Computed values

DFT-r2SCAN run on LaEuH5 [I41md] finished: unscreened Drude plasma frequency ħω_p = 1.08 eV, unscreened plasma energy (minimum over polarisation directions) = 0.99 eV, lowest plasmon excitation energy = 13.68 eV, solar absorptance of an opaque sample = 81 %, daylight transmittance of a 10 nm film = 80 %, spectral width of the hyperbolic regime = 0.00 eV
r2SCAN+U run on Mo3YLiO8 [P3m1] finished: 11 component of the elastic stiffness tensor in Voigt notation = 182 GPa, 12 component of the elastic stiffness tensor in Voigt notation = 94.8 GPa, 13 component of the elastic stiffness tensor in Voigt notation = 103 GPa, 33 component of the elastic stiffness tensor in Voigt notation = 180 GPa, 44 component of the elastic stiffness tensor in Voigt notation = 58.5 GPa, 14 component of the elastic stiffness tensor in Voigt notation = -6.5 GPa
DFT-r2SCAN run on VRh4Zn2Ge [P4/mmm] (remark: metallic, and in good metals electrons carry most of the heat) finished: Pugh's ratio B/G = 2.79, vl = 5.52 km s⁻¹, shear sound velocity = 2.72 km s⁻¹, average elastic wave velocity vm = 3.05 km s⁻¹, Debye temperature (ΘD) = 382 K, theoretical minimum κL = 1.1 W/mK
DFT-r2SCAN run on Al2Sr3N4 [Pnna], at T = 600 K finished: median group speed of heat-carrying modes in the direction of poorest heat conduction = 2.3 km s⁻¹, median τph (heat carriers, lowest-κ direction) = 4.4 ps
r2SCAN+rVV10 run on Hf2AsSe2 [R-3m] finished: calculated bandgap = 0.00 eV
PET-OMAD-S (machine-learned potential) run on SnGaMg4 [P4/mmm] finished: bulk modulus B = 41 GPa
HSE06+SOC run on VN [I41md], mobile holes (h⁺) finished: Seebeck coefficient α for a doping density of 1e+18/cm³ at 900 K = 118 uV/K, Seebeck coefficient α for a doping density of 1e+19/cm³ at 900 K = 170 uV/K, Seebeck coefficient α for a doping density of 1e+20/cm³ at 900 K = 184 uV/K, Seebeck coefficient α for a doping density of 1e+21/cm³ at 900 K = 75 uV/K
DFT-r2SCAN run on Li2OHI [Pnma] finished: electronic part of the relative permittivity (εel) = 2.68, vibrational part of the static dielectric constant = 2.11, RI = 1.64, birefringence Δn = 0.055, sub-bandgap reflectance = 0.058, electronic polarisability = 8.19 Å³ per formula unit
DFT-r2SCAN run on Pt12NbTi3 [P4/mmm] finished: bare plasma frequency ωpl = 2.61 eV, Fermi velocity vF (rms) = 2.69 ×10⁵ m/s, λ × ρ0 = 23.3 ×10⁻¹⁶ Ω m², ωp,min = 2.04 eV, plasma frequency along the direction where it is highest = 2.85 eV, ρ0λ along the best axis = 19.5 ×10⁻¹⁶ Ω m²
r2SCAN+U+rVV10 run on InNiTlCl6 [P312] finished: electron effective mass m* = 11.00 m0
DFT-r2SCAN run on Ga3Fe2Y [Cmcm] finished: average Bader charge of Y = 1.65 e, average Bader charge of Fe = -0.18 e, average Bader charge of Ga = -0.43 e
DFT (LDA) run on PbPd7 [Fm-3m], at a pressure of 8 GPa finished: electronic DOS in a window of about ±0.2 eV centered on the Fermi energy = 1.241 states/eV per atom
DFT-r2SCAN run on Ru4Sr5O15 [P-3c1] finished: effective mass of holes in the a–b plane = 3.0 m0
DFT-r2SCAN run on SiC [P3m1] finished: pressure dependence ∂νi/∂P of the highest-frequency vibration = 4.5 cm-1/GPa, Grüneisen parameter of the highest-frequency mode = 1.08, smallest Gruneisen parameter of phonon modes at 50 cm-1 and above = -0.03, K = 228 GPa [lab value: SiC (phase not stated): bulk modulus = 230.2 GPa (Birch-Murnaghan fit to 68.4 GPa with K0' = 4, diamond anvil cell compression)]
DFT-PBEsol run on MoZrSi [P-62m] finished: bulk modulus B = 188 GPa
r2SCAN+SOC run on C20H15N2OP [P-1] finished: valence-band spin splitting Δv = 0.00 meV, α (VB spin splitting) = 0.00 eV Å, spin-orbit-induced spin splitting in the conduction band = 0.00 meV, coefficient α of the linear-in-k spin splitting in the conduction band = 0.00 eV Å
DFT-r2SCAN run on Pd9ZrTe2 [P4/mmm] finished: average QTAIM atomic volume of Zr = 12.2 Å3, average QTAIM atomic volume of Pd = 16.4 Å3, average QTAIM atomic volume of Te = 19.9 Å3
DFT-r2SCAN run on GaRhRuTi [F-43m] finished: phonon contribution to the Helmholtz free energy (T = 50 K) = 37 meV per atom, phonon contribution to the Helmholtz free energy (T = 100 K) = 35 meV per atom, phonon contribution to the Helmholtz free energy (T = 200 K) = 22 meV per atom, phonon contribution to the Helmholtz free energy (T = 298 K) = -2 meV per atom, phonon contribution to the Helmholtz free energy (T = 600 K) = -118 meV per atom, phonon contribution to the Helmholtz free energy (T = 1000 K) = -331 meV per atom
MACE-MPA-0 (machine-learned potential) run on Ga2Pt4ZrMg [Amm2] finished: bulk modulus B = 141 GPa
DFT-r2SCAN run on FeAs4 [C2221] (remark: signs depend on the cell's orientation) finished: d14 coefficient = -2.9 pC/N, d25 coefficient = -3.7 pC/N, d36 coefficient = 3.2 pC/N
r2SCAN+SOC run on InS [R-3m] finished: relaxation-time-normalized electrical conductivity of the undoped crystal parallel to the a axis at 600 K = 2.7e-05 ×10¹⁸ per Ω m s, relaxation-time-normalized electrical conductivity of the undoped crystal parallel to the a axis at 900 K = 0.0023 ×10¹⁸ per Ω m s, undoped conductivity σ along lattice vector c divided by scattering time τ at 600 K = 5.8e-05 ×10¹⁸ per Ω m s, undoped conductivity σ along lattice vector c divided by scattering time τ at 900 K = 0.0047 ×10¹⁸ per Ω m s
DFT-r2SCAN run on V4ThLa3O12 [Pm] finished: average volume per atom = 12.2 Å³ per atom
DFT-r2SCAN run on Ga4NiBa [Pmma] finished: formation energy = -0.43 eV/atom
DFT-r2SCAN run on Ba2LuRuO6 [Fm-3m], at 300 K finished: third-order force as a percentage of the second-order force for classical thermal displacements = 16, 100 × τ_4ph⁻¹/τ_total⁻¹ for heat-carrying modes = 13, percentage contribution of tunneling to thermal conductivity = 3
r2SCAN+rVV10 with HSE06 band edges run on C10H12CdN4O4 [P-1], N vacancy, site 2i at 0.23 0.12 0.24 finished: (+/0) defect level above the top of the valence band = 0.39 eV, (+/0) defect level below the bottom of the conduction band = 4.55 eV, (0/-) defect level above the top of the valence band = 2.52 eV, (0/-) defect level below the bottom of the conduction band = 2.42 eV
r2SCAN+SOC run on Sc2Te3 [C2/m] (remark: The undoped crystal's own electrons and holes change the coefficient by 10 μV/K or more up to 10¹⁹ per cm³ at 300 K, up to 10²⁰ at 600 K and up to 10²⁰ at 900 K, and the second set's often at heavier doping and lower temperature too. Those values, of which some even have their sign reversed, hang on the overlap, and on giving electrons and holes the same relaxation time. r2SCAN can close a real gap. HSE06 gives these bands a gap of 0.22 eV) finished: undoped electrical conductivity over relaxation time along the best-conducting direction at room temperature = 3.3 ×10¹⁸ per Ω m s, undoped electrical conductivity over relaxation time along the best-conducting direction at 600 K = 6.6 ×10¹⁸ per Ω m s, undoped electrical conductivity over relaxation time along the best-conducting direction at 900 K = 11 ×10¹⁸ per Ω m s, second-largest principal value of intrinsic σ/τ at room temperature = 3.2 ×10¹⁸ per Ω m s, second-largest principal value of intrinsic σ/τ at 600 K = 6.5 ×10¹⁸ per Ω m s, second-largest principal value of intrinsic σ/τ at 900 K = 10 ×10¹⁸ per Ω m s
r2SCAN+SOC run on LiAs [P21/c] (remark: The undoped crystal's own electrons and holes change the coefficient by 10 μV/K or more up to 10¹⁹ per cm³ at 900 K, and the second set's often at heavier doping and lower temperature too. Those values hang on the gap, and on giving electrons and holes the same relaxation time. r2SCAN usually makes a gap too narrow. HSE06 gives these bands a gap of 0.98 eV) finished: Seebeck coefficient at zero doping and 900 K with 1/τ(E) ∝ DOS(E) = 97 uV/K
r2SCAN+rVV10 run on Bi2CoHo6 [P-62m] finished: Co site magnetic moment without 4f moments = 1.15 μ_B
r2SCAN+rVV10 run on amorphous Ta67Ga19Ba14 oxide (remark: a learned potential made the glass) finished: site-averaged Ba Born charge = 2.92 e, site-averaged Ga Born charge = 3.32 e, site-averaged O Born charge = -2.30 e, site-averaged Ta Born charge = 5.68 e
DFT-HSE06 run on Bi2RbCsS4 [C2], +1.2% [100]/[010] shear strain finished: calculated Eg (direct) = 2.788 eV, energy relative to the unstrained structure = 0.101 meV per atom, shearing stress (τ) = 0.072 GPa
DFT-HSE06 run on Y4PoTe5 [Pmc21] finished: calculated smallest valence-to-conduction band separation at the same k-point = 0.55 eV
DFT-PBEsol run on CuAuGa2S4 [I-4] finished: lowest Γ-point phonon frequency excluding acoustic modes (imaginary reported as negative) = 27.05 cm-1